Computed values

Compound; Functional; Result
PtSTe on PtSeS; r2SCAN+rVV10 with HSE06 band edges; conduction band step from PtSeS to PtSTe 0.514 eV
MoTe2/GeSe van der Waals heterostructure; r2SCAN+rVV10 with HSE06 band edges; conduction band step from GeSe to MoTe2 -0.571 eV
MoSSe/WTeSe van der Waals heterostructure; r2SCAN+rVV10 with HSE06 band edges; conduction band step from WTeSe to MoSSe 0.249 eV
CaFI on HfS2; r2SCAN+rVV10 with HSE06 band edges; conduction band step from HfS2 to CaFI 3.09 eV